Computed values

Ta₂WMoN₄ (space group Amm2) | LAK (remark: doubtful: it includes the strain energy of another functional's geometry) | formation energy from the elements -0.73 eV/atom
NiCu₂Zn₉ (space group P1̄) | r²SCAN | ⟨V_Bader⟩(Ni) 13.2 Å^3 | ⟨V_Bader⟩(Cu) 13.0 Å^3 | ⟨V_Bader⟩(Zn) 12.9 Å^3
NaPd₃H₂ (space group Cmmm) | r²SCAN | Pd 4d PDOS at EF (states/eV/Pd atom) 0.31 | H 1s PDOS at EF (states/eV/H atom) 0.088
MgZrPdZn (space group F4̄3m), neutral Zr_{Mg}, 32-atom cell, from the pure elements | LDA (remark: doubtful: it includes the strain energy of another functional's geometry) | E_form 0.45 eV
Ca₂Ga₂Ge (space group C2/m) | r²SCAN | reflectance at 450 nm 55 % | reflectance at 550 nm 56 % | reflectance at 633 nm 52 % | reflectance at 650 nm 52 %
NbGeTe₄, neutral Va_{Te} (next to 2 Nb and 3 Te) in a sheet, 36-atom cell | HSE (remark: doubtful: the cells may differ in a second way, such as a distortion that only some of them made, so their differences needn't come from the stated change) | WF 4.15 eV
Ag₂MgSnS₄ (space group I4̄), Va_{Ag}, site 2c at 0 0.5 0.25, in the growth that favours it most | r²SCAN with HSE06 band edges (remark: further charges may be stable) | formation energy with the Fermi level at midgap 0.71 eV
ceria (CeO2) (space group Fm-3m), O vacancy | DD-RSH-CAM (remark: further charges may be stable) | ZPL position for hole capture by a center of charge +1 3.35 eV | structural relaxation energy after a defect of charge +1 captures a hole 1.12 eV | average phonon energy ⟨ħω⟩ for hole trapping at a defect of charge +1 64 meV | Huang–Rhys factor (lower bound) for hole capture in the +1 charge state 17.6 | classical nonradiative hole-trapping barrier (defect charge +1 before capture) 1.11 eV | luminescence peak if a centre of charge +1 captures a hole radiatively 2.23 eV
Co3PtNi2 (space group P2/m) | GGA-PBEsol (remark: without LO-TO splitting) | highest-frequency Γ mode without LO–TO splitting 289 1/cm
Ba2Ir3O10 (space group C2/m), (001) surface | r²SCAN | E_surf 0.79 J m⁻²
CaFe2Si2B (space group P4/mmm) | r²SCAN | CIE L* 70 | CIE 1976 a* coordinate 1 | CIE 1976 b* coordinate -1 | colour coordinate C* (CIELAB) 1
U3NiRu2Al3 (space group P-62m) | r²SCAN | D(EF) with spin-orbit interaction 0.49 per eV per atom